With DFT-r2SCAN, we obtain for TiNiBe4 [P-6m2] a volume of the conventional unit cell (Z = 1) of 59.40 Å³.

Calculations on Sr6Pb2SO [Fm-3m] with SOGGA11 yield a unit cell volume of 1359 Å³, a number of formula units Z of 4 and a volume per atom of 33.98 Å³.